Computed values

LiAg2In3O6 (C2/m) was studied in r2SCAN, where its lowest optical phonon at the zone centre (negative if imaginary) equals 62.79 cm⁻¹.
Within rVV10, Pt<sub>2</sub>NiPdO<sub>8</sub> (P-1, triclinic) is found to have a formation energy of -0.6 eV per atom.
Within r2SCAN, Sr<sub>3</sub>Al<sub>2</sub>Si<sub>2</sub> (Immm, orthorhombic) is found to have an absorption of a small sphere in water (400 to 700 nm) of 12 μm²/μm³ and an absorption of a small sphere in water (700 to 1350 nm) of 4.1 μm²/μm³.
Within r2SCAN+rVV10, MnPd<sub>2</sub>Te<sub>6</sub> (C2/m, monoclinic) is found to have a magnetisation of 0.17 T and a spin polarisation at Fermi level of 44 %.
Within r2SCAN+rVV10, Zr(0001) bonded to SrF<sub>2</sub>(110) (remark: this method failed a lab check: a work of adhesion's change between two substrates) is found to have a work of separation of 0.84 J/m², a work of adhesion (at most twice the metal's surface energy) of 0.84 J/m² and a contact angle of 125 degrees.
TiPdGe (P-62m) (+3.6% biaxial strain in the (0001) plane) was studied in rev-vdW-DF2, where its density of states within about 0.2 eV of the Fermi level equals 0.460 states/eV per atom, its energy relative to the unstrained cell equals 16.04 meV/atom and its mean in-plane stress, positive in tension equals 4.090 GPa.
The (10-1) surface of FeRuO<sub>4</sub> (P2<sub>1</sub>/c, monoclinic) (top layer 2 O, then FeRu) was studied in r2SCAN, where its surface energy equals 1.2 J/m².
Within r2SCAN+rVV10, BaSrSb (P4/nmm, tetragonal) (remark: metallic, and in good metals electrons carry most of the heat) is found to have a bulk over shear modulus of 1.49, a longitudinal sound speed of 3.37 km/s, a transverse sound speed of 2.01 km/s, a mean sound speed of 2.22 km/s, a Debye temperature of 193 K and a minimum lattice thermal conductivity of 0.35 W/(m K).
LiCo<sub>3</sub>C (Pm-3m, cubic) was studied in PBEsol, where its bulk modulus equals 205 GPa.
Sc<sub>2</sub>Ge (Cmcm, orthorhombic) (NM calculation) was studied in r2SCAN, where its formation energy equals -0.7 eV per atom.
Within r2SCAN+rVV10, C<sub>17</sub>H<sub>15</sub>BrO (P-1, triclinic) is found to have an energy above hull of 170 meV/atom, a cohesive energy of 5.08 eV/atom and a density of 1.59 g/cm³.
K<sub>3</sub>YI<sub>6</sub> (R-3, rhombohedral) was studied in r2SCAN+rVV10, where its formation energy equals -1.6 eV per atom.
Within r2SCAN, V<sub>In</sub> (q = 0) in HfZr<sub>6</sub>In (P4/mmm, tetragonal) (32 atoms/cell) is found to have a mean outward shift of the defect site's first shell of neighbours of 0.008 Å and a largest shift of a host atom of 0.029 Å.
CrSb<sub>3</sub>(PO<sub>4</sub>)<sub>6</sub> (R3, rhombohedral) was studied in r2SCAN+U, where its bulk modulus equals 72 GPa.
LiCa<sub>3</sub>P<sub>2</sub>H (Pnma, orthorhombic) was studied in r2SCAN, where its energy above hull equals 0.0 meV/atom, its cohesive energy equals 3.59 eV/atom and its density equals 2.33 g/cm³.
Within HSE06, the (10-11) surface of Sr3Te2S (P-3m1) (ending in half a plane of Sr over Te, Sr and S, from the bulk band edges) is found to have a surface ionization energy of 4.4 eV.
Rb<sub>2</sub>K<sub>2</sub>HgP<sub>2</sub> (R-3m, rhombohedral) was studied in r2SCAN+rVV10, where its energy above hull equals 2 meV/atom, its cohesive energy equals 2.09 eV/atom, its density equals 3.27 g/cm³ and its formation energy with spin-orbit coupling equals -0.482 eV/atom.
Within r2SCAN, ZrNb<sub>4</sub>Mn<sub>5</sub> (P4/mmm, tetragonal) is found to have a plasma frequency of 3.90 eV, a rms Fermi velocity of 4.20 ×10⁵ m/s, a resistivity times mean free path of 14.6 ×10⁻¹⁶ Ω m², a lowest plasma frequency of 1.88 eV, a highest plasma frequency of 4.59 eV and a resistivity times mean free path along best axis of 10.7 ×10⁻¹⁶ Ω m².
Within r2SCAN, O<sub>i</sub> (q = 0) in LaTl<sub>5</sub>S<sub>4</sub> (P-1, triclinic) (30-atom cell, chemical potentials of the pure elements) is found to have a formation energy of -0.3 eV.
VSCl (C2/m, monoclinic) was studied in r2SCAN+D4, where its exfoliation energy equals 13.6 meV/Å².
Within r2SCAN+rVV10, LiBaTmCl<sub>6</sub> (P-31c, trigonal) is found to have an electron density of states mass of 7.4 m_e, an effective density of conduction states at 300 K of 5e+20 per cm³, a distance to the next conduction band of 0.00 eV, a hole mass of 8.2 m_e, a hole density of states mass of 17 m_e and an effective density of valence states at 300 K of 1.8e+21 per cm³.
Rb3CrF6 (Fm-3m) was studied in r2SCAN+U, where its gap slope with pressure equals 36.6 meV/GPa, its calculated gap slope with log volume equals -1.47 eV, its calculated least direct gap slope with log volume equals -1.47 eV, its log moment slope with log volume equals 0.03 and its hydrostatic bulk modulus equals 40.1 GPa.
Within r2SCAN, orthorhombic ScRuSi is found to have a nearest neighbours (Ru–Si) of 2.42 Å and a nearest neighbours (Sc–Ru) of 2.81 Å.
Within r2SCAN+rVV10 with HSE06 band edges, a film of PbI<sub>2</sub>(0001) [4H polytype] on LaNbO<sub>4</sub>(22-1) is found to have a valence offset (film less substrate) of 1.34 eV.